Simulation summary

SnBiLaO<sub>6</sub> (P-31c, no. 163); r²SCAN; constant-volume heat capacity (Cv, 50 K) 36.0 J/(mol K); constant-volume heat capacity (Cv, 100 K) 80.1 J/(mol K); constant-volume heat capacity (Cv, 200 K) 143.1 J/(mol K); constant-volume heat capacity (Cv, 298 K) 177.3 J/(mol K); constant-volume heat capacity (Cv, 600 K) 210.6 J/(mol K); constant-volume heat capacity (Cv, 1000 K) 219.6 J/(mol K)